Simulation summary

| Crystal | Space group | Functional | Result |
|---|---|---|---|
| hexagonal Zr4NiC3 | P6_3/mmc, #194 | r2SCAN | volume of the conventional unit cell (Z = 2) 227.2 Å³; volume per atom 14.20 Å³ |
| monoclinic Sc2O3 | C2/m, #12 | r2SCAN+D3(BJ) | volume of the conventional unit cell (20 atoms) 238.2 Å³ |